Simulation summary

Task: estimate the r²SCAN+rVV10 result for AgLa2ScSe5 (Cmc2_1).
Answer: volume per atom 24.6 Å3/atom

Q: What does r²SCAN+U+rVV10 give for V3O7 (trivanadium heptoxide) (Pmmn)?
A: The convex hull distance ΔE_hull is 43 meV per atom and the density is 3.65 g/cm^3.
In experiments on V3O7 (C2/c), the density is 3.58 g/cm³.

Task: estimate the MACE-MPA-0 (machine-learned potential) result for NaRhSe2 (R-3m).
Answer: bulk modulus B0 42 GPa

Task: estimate the r²SCAN+U result for SrMnO(BO3) (Pnma).
Answer: volume magnetization μ0M 0.56 T

Task: estimate the HSE06 result for the (001) face of PbSnTe2 (P4/mmm) (outermost layer PbTe, subsurface SnTe, from the bulk band edges).
Answer: CBM depth below vacuum 3.40 eV

Q: What does r²SCAN+U+rVV10 give for RbTiSn2Cl8 (P-1)?
A: The convex hull distance ΔE_hull is 29 meV per atom, the density is 3.27 g/cm^3 and the ΔHf (incl. SOC) is -1.574 eV per atom.

Task: estimate the r2SCAN result for the (010) face of AlGa3 (Cmmm) (outermost layer half a layer of GaAl, subsurface 2 Ga).
Answer: surface energy γ 0.59 J/m²

Task: estimate the r2SCAN result for Al3HfNi (Pnma).
Answer: unscreened Drude plasma frequency ħω_p 3.28 eV, unscreened plasma energy (minimum over polarisation directions) 2.54 eV, lowest plasmon energy 17.35 eV, total solar absorptance of an opaque surface 44 %, luminous transmittance of a 10 nm thick film 22 % and bandwidth of hyperbolic dispersion 0.00 eV

Task: estimate the r²SCAN + SOC result for GeSi2Sn (I-42d) (remark: The undoped crystal's own electrons and holes change the coefficient by 10 μV/K or more up to 10¹⁹ per cm³ at 900 K, and the second set's often at heavier doping and lower temperature too. Those values hang on the gap, and on giving electrons and holes the same relaxation time. r2SCAN usually makes a gap too narrow. HSE06 gives these bands a gap of 0.97 eV).
Answer: undoped Seebeck coefficient at 600 K -56 μV/K and undoped Seebeck coefficient at 900 K -51 μV/K

Q: What does r2SCAN give for AgO6OsSr2 (P-1)?
A: The calculated E_gap is 0.00 eV.

Q: What does r²SCAN+rVV10 give for Cl8Ga3K (C2/m)?
A: The ⟨q_Bader⟩(K) is 0.89 e, the ⟨q_Bader⟩(Ga) is 1.37 e and the ⟨q_Bader⟩(Cl) is -0.63 e.

Task: estimate the PET-OMat-S (machine-learned potential) result for MgNiPd2 (P4/mmm).
Answer: wavenumber of the lowest-lying optical phonon at the Brillouin zone centre (negative if imaginary) 73.33 cm^-1

Q: What does r2SCAN give for Sn 3d in orthorhombic tin selenide (Pnma) (reference: white tin, in space group 141)?
A: The electron binding energy with the valence band edge Ev taken as zero is 485.45 eV, the XPS binding energy shift is 0.55 eV, the core-level shift in the initial-state approximation is -0.21 eV and the BE shift due to core-hole screening is 0.75 eV.

Task: estimate the r²SCAN+rVV10 result for BeTe2Zn (Cm).
Answer: convex hull distance ΔE_hull 12 meV per atom, E_coh 3.13 eV per atom, density 5.45 g/cm^3 and ΔHf (incl. SOC) -0.475 eV per atom

Task: estimate the r²SCAN+U result for the (01-12) face of ilmenite-type manganese metastannate (R-3) (outermost layer O, subsurface O and Mn).
Answer: E − E_VBM of occupied surface states 0.34 eV and mean of the two principal surface stresses (tension positive) 0.4 N/m

Q: What does r²SCAN+U give for Co2F8LiTl (Cmmm)?
A: The hole effective mass along the a axis is 33 m_e and the hole effective mass along c is 44 m_e.

Task: estimate the HSE06 result for a chemically disordered alloy of Mo(Se1−xSx)2 (x = 0.75) (P6_3/mmc).
Answer: Ec(K) − E_VBM 1.50 eV

Q: What does r2SCAN give for Li3Mg2USe6 (C2/m)?
A: The calculated E_gap is 1.46 eV.

Task: estimate the HSE06 result for AuF6Rb2 (C2/m).
Answer: size of the largest magnetic moment inside any gold atomic sphere 0.40 μB and size of the largest magnetic moment inside any fluorine atomic sphere 0.22 μB

Task: estimate the DD-r²SCANH result for AgCdAlS3 (Cm).
Answer: calculated Eg (direct) 2.613 eV

Task: estimate the r²SCAN+D3 result for MgBr2 (magnesium bromide) (P-3m1).
Answer: calculated minimum direct energy gap 5.21 eV
Experiment gives it a band gap of 8.2 eV.

Task: estimate the r2SCAN result for CaO8P2Ti (C2/c).
Answer: C44 80.7 GPa, C55 43.4 GPa, C66 52.3 GPa, C15 3.8 GPa, C25 9.9 GPa and C35 -4.3 GPa

Task: estimate the r²SCAN+rVV10 result for BrInLa (R-3m).
Answer: magnitude of e²qQ/h at the In site 53.5 MHz, frequency of the uppermost In NQR line 8.92 MHz, electric field gradient (EFG) Vzz at bromine nuclei -3.75 ×10²¹ V/m², (Vxx − Vyy)/Vzz at the Br site 0.00, magnitude of e²qQ/h at the Br site 28.0 MHz and frequency of the uppermost Br NQR line 14.0 MHz

Task: estimate the r2SCAN result for Ag2MgSSe3Si (Cm).
Answer: convex hull distance ΔE_hull 54 meV per atom, E_coh 3.47 eV per atom and density 4.60 g/cm^3

Task: estimate the r²SCAN+rVV10 result for KNaTlSb (F-43m).
Answer: density of states at the Fermi level with spin-orbit coupling 0.01 per eV per atom

Task: estimate the HSE06 result for an Au atom occupying a Zn lattice site (Au_Zn) (4-fold site) in GaPt4Sr2Zn3 (C222) (1 out of 9).
Answer: substitution energy 0.72 eV

Q: What does r²SCAN+rVV10 with dielectric-dependent hybrid r²SCAN band edges give for F-43m CuCl (110) deposited on Fd-3m Si (110), coincidence cell 2 (remark: this method missed its lab check)?
A: The Ec(CuCl) - Ec(Si) is 1.47 eV.

Q: What does r2SCAN give for La3Mg4Sr (P4/mmm)?
A: The heat of formation is -0.09 eV per atom.

Q: What does r²SCAN+rVV10 with HSE06 band edges give for F-43m AlAs (110) deposited on Pm-3m K3OI (100)?
A: The Ev(AlAs) - Ev(K3OI) is -0.48 eV and the Ec(AlAs) - Ec(K3OI) is -0.85 eV.

Task: estimate the LDA result for AlO4W (C2/m).
Answer: heat of formation -2.89 eV per atom

Q: What does r²SCAN + SOC give for holes in Ba2SrCaSe4 (P2/m)?
A: The Seebeck coefficient (1e+18 cm⁻³ doping, 900 K) is 678 μV/K, the Seebeck coefficient (1e+19 cm⁻³ doping, 900 K) is 480 μV/K, the Seebeck coefficient (1e+20 cm⁻³ doping, 900 K) is 287 μV/K and the Seebeck coefficient (1e+21 cm⁻³ doping, 900 K) is 128 μV/K.

Task: estimate the r²SCAN+rVV10 result for F2Ru3Se5 (Pmma).
Answer: density 6.53 g/cm^3, energy relative to competing phases 257 meV per atom, E_coh 4.18 eV per atom and D(EF) 0.20 per eV per atom